Simulation summary

Task: estimate the LDA result for Tl2NCl (Pmn2_1, no. 31).
Answer: volume of the conventional unit cell 180.4 Å³, number of atoms in the cell 8 and volume per atom 22.55 Å³

Task: estimate the SevenNet-l3i5 (machine-learned potential) result for wurtzite gallium(III) antimonide (P6_3mc, no. 186).
Answer: volume of the conventional unit cell 119.1 Å³ and number of formula units Z 2

Task: estimate the PET-OMat-S (machine-learned potential) result for VSn4 (I-42m, no. 121).
Answer: volume of the conventional unit cell (10 atoms) 248.6 Å³

Task: estimate the PET-OMat-S (machine-learned potential) result for Pt6NiIrSi8 (Cm, no. 8).
Answer: volume of the conventional unit cell (32 atoms) 474.2 Å³ and volume per atom 14.82 Å³

Q: What does GGA-PBE give for Ti2NP (R-3m)?
A: The volume of the conventional unit cell (hexagonal axes, 12 atoms) is 148.5 Å³ and the volume per atom is 12.38 Å³.

Task: estimate the Stillinger-Weber (force field) result for CdZnSe2 (Pmc2_1, no. 26).
Answer: volume of the conventional unit cell (8 atoms) 200.9 Å³

Task: estimate the SOGGA result for SrCaBi2F10 (C2).
Answer: volume of the conventional unit cell 386.1 Å³, number of formula units Z 2 and volume per atom 13.79 Å³

Task: estimate the r²SCAN result for RbZrS2 (P6_3/mmc, no. 194).
Answer: volume of the conventional unit cell (8 atoms) 189.8 Å³

Task: estimate the r²SCAN result for RhPt12In3 (P4/mmm, no. 123).
Answer: volume of the conventional unit cell (Z = 1) 254.2 Å³

Task: estimate the r2SCAN+rVV10 result for Ba2SrAg3Bi4 (P-4m2, no. 115).
Answer: volume of the conventional unit cell 316.8 Å³, number of atoms in the cell 10 and volume per atom 31.68 Å³

Q: What does SCAN give for CuZnIn (F-43m)?
A: The volume of the conventional unit cell is 211.1 Å³ and the number of formula units Z is 4.

Q: What does SevenNet-0 (machine-learned potential) give for TiTaNiAl5 (P4/mmm, no. 123)?
A: The volume of the conventional unit cell is 123.6 Å³, the number of formula units Z is 1 and the volume per atom is 15.45 Å³.

Q: What does GGA-PBE give for PbGe7 (P3m1, no. 156)?
A: The volume of the conventional unit cell is 208.5 Å³ and the number of atoms in the cell is 8.

Task: estimate the MACE-MPA-0 (machine-learned potential) result for BaLaPd6Au4 (Immm, no. 71).
Answer: volume of the conventional unit cell (24 atoms) 494.4 Å³

Q: What does LDA give for RhNi3Al4 (Im-3m, no. 229)?
A: The volume of the conventional unit cell (16 atoms) is 190.1 Å³.

Q: What does r²SCAN give for CsCaBi (P4/nmm)?
A: The volume of the conventional unit cell (Z = 2) is 273.4 Å³ and the volume per atom is 45.57 Å³.